{"formula": "CaMg14FeO16", "sg": "Pmmm", "xc": "r²SCAN+U+rVV10", "conventional cell volume [Å³]": 308.2, "number of formula units Z": 1, "volume per atom [Å³]": 9.630}
{"formula": "hexagonal CaRu₃B₂", "sg": "P6/mmm", "xc": "DFT (PBEsol)", "volume of the conventional unit cell (6 atoms) [Å³]": 77.37}
{"formula": "Ti3V3Al2C4", "sg": "P-3m1", "xc": "PET-MAD-S 1.6 (machine-learned potential)", "unit cell volume [Å³]": 140.8, "number of atoms in the cell": 12}
{"formula": "BaPb(OH)6", "sg": "P3", "xc": "r2SCAN meta-GGA", "volume of the unit cell (14 atoms) [Å³]": 161.1}
{"formula": "orthorhombic W₂TiVS₈", "sg": "Pmm2", "xc": "vdW-DF-cx", "unit-cell volume (Z = 1) [Å³]": 212.0}
{"formula": "orthorhombic Nb₂WRuN₃", "sg": "Imm2", "xc": "PET-MAD-S 1.6 (machine-learned potential)", "cell volume (Z = 2) [Å³]": 159.0}
{"formula": "tetragonal KNbO₃", "sg": "P4mm", "xc": "PET-OMAD-S (machine-learned potential)", "cell volume [Å³]": 64.17, "number of atoms in the cell": 5, "volume per atom [Å³]": 12.83}
{"formula": "monoclinic W₂O₃Cl₄", "sg": "C2/m", "xc": "r²SCAN+D4", "conventional cell volume [Å³]": 363.8, "number of formula units Z": 2}
{"formula": "orthorhombic Hf₂SnSiO₈", "sg": "Cmm2", "xc": "DFT (PBEsol)", "cell volume [Å³]": 266.5, "number of formula units Z": 2}
{"formula": "tetragonal TaV₄Mn₅", "sg": "P4/mmm", "xc": "r2SCAN meta-GGA", "conventional cell volume (10 atoms) [Å³]": 136.3}
{"formula": "TiMnSi", "sg": "Pnma", "xc": "r2SCAN meta-GGA", "volume of the unit cell [Å³]": 170.5, "number of atoms in the cell": 12, "volume per atom [Å³]": 14.21}
{"formula": "rhombohedral AlAg", "sg": "R3̄m", "xc": "PET-OMAD-S (machine-learned potential)", "cell volume V (hexagonal axes) [Å³]": 96.68, "number of atoms in the cell": 6, "volume per atom [Å³]": 16.11}